First-principles data

| compound | space group | case | functional | plasma frequency of the Drude term [eV] |
|---|---|---|---|---|
| BaBiPoTe2 | P4/nmm | - | r2SCAN, from the optical spectrum | 5.71 |
| ZrSCl | #59 | wavelength: 633, thickness: 10 | PBEsol, from the optical spectrum | 4.08 |
| intermetallic Mg2Cu3Zn | #166 | wavelength: 633, thickness: 10 | PBE, from the optical spectrum | 7.45 |
| KPt2 | Fd-3m | - | r2SCAN, from the optical spectrum | 5.10 |
| intermetallic LiMg2Bi | #225 | - | r2SCAN, from the optical spectrum | 5.26 |
| intermetallic SrCu | #63 | wavelength: 555, thickness: 10 | PBEsol, from the optical spectrum | 4.34 |
| Ac2MgTe7 | Cmmm | - | r2SCAN+rVV10, from the optical spectrum | 5.19 |
| intermetallic MgVPt2 | #123 | - | r2SCAN, from the optical spectrum | 3.66 |
| strontium ruthenium germanide (SrRu2Ge2) | #139 | - | r2SCAN, from the optical spectrum | 2.86 |
| CdTi2Si2N5 | #166 | - | r2SCAN+rVV10, from the optical spectrum | 4.08 |
| Mg2Pt2B | P4/mbm | wavelength: 633, thickness: 10 | PBEsol, from the optical spectrum | 5.44 |
| calcium tungsten oxide (CaW2O6) | #31 | - | r2SCAN, from the optical spectrum | 5.27 |